DFT results

According to PET-OMAD-S (machine-learned potential), PbHgCu₂S₃Se (Cm) has a cell volume of 358.0 Å³ and a number of formula units Z of 2.
According to DFT (PBEsol), Au₃CuBa₂P₈ (C2) has a unit cell volume of 605.0 Å³ and a number of formula units Z of 2.
According to vdW-DF3-opt1, LaRh2Si2N (I4/mmm) has a unit cell volume (Z = 2) of 189.6 Å³.
According to r2SCAN+rVV10, Pb₂SiO₃Cl₂ (I4/m) has a unit cell volume (Z = 8) of 1203 Å³ and a volume per atom of 18.80 Å³.